DFT results

WC gives PtPdNi₂ (#99) (remark: another spin order may be lower) a magnetic moment of 1.96 μB per formula unit.
r2SCAN+rVV10 predicts that KSnO₂ (#14) has a magnetic moment of 0.00 μB per formula unit.
DFT (r2SCAN) gives Y₂Co₃NiSi₄ (#115) (remark: the magnetic order is undecided) a magnetic moment of 1.32 μB per formula unit.
r2SCAN+rVV10 gives NbO₂F (#9) a magnetic moment of 0.00 μB per formula unit.